Simulation summary

Calculations on GaZnTiZr (I$\bar{4}$m2) with PBEsol+DMFT yield a Sommerfeld parameter γ of 9.476 mJ/(mol K²).

With PBEsol+DMFT, we obtain for Mo$_3$Ta$_4$ (P6/mmm) a Sommerfeld parameter γ of 17.416 mJ/(mol K²).

Calculations on ZnIr$_4$Co (P4/mmm) (using the CoPt$_4$Zn cell parameters) with PBEsol+DMFT yield a Sommerfeld parameter γ of 29.772 mJ/(mol K²).

With PBEsol+DMFT, we obtain for ScVIr6 (P4/mmm) a Sommerfeld parameter γ of 15.288 mJ/(mol K²).

With PBEsol+DMFT, we obtain for V$_3$Se$_2$Te$_4$ (P3m1) (using the Mo$_3$Se$_2$Te$_4$ cell parameters) a Sommerfeld parameter γ of 56.340 mJ/(mol K²).

With PBEsol+DMFT, we obtain for V8Pt (I4/mmm) a Sommerfeld parameter γ of 27.360 mJ/(mol K²).

Calculations on ordered Ta$_{0.75}$Nb$_{0.25}$FeCoGa (P$\bar{4}$3m) with PBEsol+DMFT yield a Sommerfeld parameter γ of 23.760 mJ/(mol K²).

With PBEsol+DMFT, we obtain for the (101) surface of NbRh (P4/mmm) (4.6 Å film) (remark: doubtful: the cells may differ in a second way, such as a distortion that only some of them made, so their differences needn't come from the stated change) a Sommerfeld parameter γ of 8.638 mJ/(mol K²).

With PBEsol+DMFT, we obtain for Ir7Ni5 (Pmm2) a Sommerfeld parameter γ of 48.07 mJ/(mol K²).

Calculations on PdIn$_7$Au$_4$ (P$\bar{4}$3m) with PBEsol+DMFT yield a Sommerfeld parameter γ of 13.02 mJ/(mol K²).

Calculations on Ti$_2$ZrHf$_3$Ge$_3$ (Amm2) with PBEsol+DMFT yield a Sommerfeld parameter γ of 10.710 mJ/(mol K²).

With PBEsol+DMFT, we obtain for PtNi3 (R-3m) (+3% shear strain between [1-100] and [0001]) a Sommerfeld parameter γ of 71.84 mJ/(mol K²).

Calculations on NiLaSiN (P4/nmm) with PBEsol+DMFT yield a Sommerfeld parameter γ of 4.440 mJ/(mol K²).

Calculations on Hf2FeCo (P4/mmm) with PBEsol+DMFT yield a Sommerfeld parameter γ of 13.736 mJ/(mol K²).

Calculations on CrFe2S4 (P-1) with PBEsol+DMFT yield a Sommerfeld parameter γ of 35.245 mJ/(mol K²).

With PBEsol+DMFT, we obtain for TiTaIr2 (Pm) a Sommerfeld parameter γ of 6.676 mJ/(mol K²).

Calculations on Cr3N2 (R-3c) with PBEsol+DMFT yield a Sommerfeld parameter γ of 16.080 mJ/(mol K²).

Calculations on an Al$_3$PtCo$_2$(1 1 0) slab (P4/mmm) (7.9-Å-thick slab) with PBEsol+DMFT yield a Sommerfeld parameter γ of 24.906 mJ/(mol K²).

Calculations on ZrNb3Mo3Al (R3) with PBEsol+DMFT yield a Sommerfeld parameter γ of 10.184 mJ/(mol K²).

Calculations on NiAs-type NbS (P63/mmc) (-1.5% uniaxial strain along [11-20]) with PBEsol+DMFT yield a Sommerfeld parameter γ of 3.802 mJ/(mol K²).

Calculations on Co4SiGe (Imma) (on the lattice of Pd4SiGe) with PBEsol+DMFT yield a Sommerfeld parameter γ of 109.92 mJ/(mol K²).

Calculations on PtCo$_2$ (Cmcm) with PBEsol+DMFT yield a Sommerfeld parameter γ of 50.73 mJ/(mol K²).

With PBEsol+DMFT, we obtain for RhCo2Al3 (P4/mmm) a Sommerfeld parameter γ of 9.750 mJ/(mol K²).

Calculations on Ti$_2$Se$_3$ (R$\bar{3}$c) ((0001) plane strained biaxially by +0.5%) with PBEsol+DMFT yield a Sommerfeld parameter γ of 16.235 mJ/(mol K²).

Calculations on ordered W$_{0.8}$Mo$_{0.2}$ (I4/m) with PBEsol+DMFT yield a Sommerfeld parameter γ of 1.138 mJ/(mol K²).

Calculations on HfNb$_2$C$_3$ (Immm) with PBEsol+DMFT yield a Sommerfeld parameter γ of 4.500 mJ/(mol K²).

Calculations on Cu$_4$Ti (I4/m) with PBEsol+DMFT yield a Sommerfeld parameter γ of 6.915 mJ/(mol K²).

With PBEsol+DMFT, we obtain for IrNbTa$_2$ (P4$_2$/mmc) a Sommerfeld parameter γ of 4.836 mJ/(mol K²).

With PBEsol+DMFT, we obtain for RuW2C2N (Amm2) a Sommerfeld parameter γ of 4.692 mJ/(mol K²).

With PBEsol+DMFT, we obtain for VHf$_2$S$_5$Te (P3m1) (using the Hf$_2$TaS$_5$Te cell parameters) a Sommerfeld parameter γ of 51.165 mJ/(mol K²).

Calculations on LaNi2Si2 (I4/mmm) with PBEsol+DMFT yield a Sommerfeld parameter γ of 8.570 mJ/(mol K²).

With PBEsol+DMFT, we obtain for Al$_4$CoGd$_2$Si$_2$ (I4/mmm) a Sommerfeld parameter γ of 5.706 mJ/(mol K²).